First-principles data

LaLu₃IrAu₃ [Pm] / DFT (r2SCAN) / density ρ 13.04 g/cm^3 / crystal binding energy relative to isolated atoms 5.20 eV atom⁻¹ / DOS at EF 0.60 per eV per atom
PrAg₄Zn [R3m] / DFT (PBEsol) / density ρ 9.36 g/cm^3 / DOS at EF 0.40 per eV per atom
La₉Ni [Cmcm] / DFT (PBE) / density ρ 6.35 g/cm^3 / energy above the lowest-energy combination of other phases 10 meV/atom / crystal binding energy relative to isolated atoms 4.35 eV atom⁻¹ / DOS at EF 1.69 per eV per atom
LiNiB [P6₂22] / DFT (PBE) / density ρ 4.27 g/cm^3 / crystal binding energy relative to isolated atoms 4.48 eV atom⁻¹ / DOS at EF 0.18 per eV per atom
K₂Mo₃S₃ [P6̄m2] / r2SCAN+rVV10 / density ρ 4.37 g/cm^3 / energy above the lowest-energy combination of other phases 82 meV/atom / crystal binding energy relative to isolated atoms 4.49 eV atom⁻¹ / DOS at EF 0.42 per eV per atom
LiRhIrSi₂ [P4/nmm] / DFT (r2SCAN) / density ρ 7.65 g/cm^3 / energy above the lowest-energy combination of other phases 40 meV/atom / DOS at EF 0.41 per eV per atom
YPtAl [P6̄2m] / DFT (r2SCAN) / density ρ 8.76 g/cm^3 / energy above the lowest-energy combination of other phases 33 meV/atom / crystal binding energy relative to isolated atoms 5.67 eV atom⁻¹ / DOS at EF 0.65 per eV per atom
YCu5S4 [C2/m], no spin / DFT (PBE) / density ρ 5.15 g/cm^3 / crystal binding energy relative to isolated atoms 4.03 eV atom⁻¹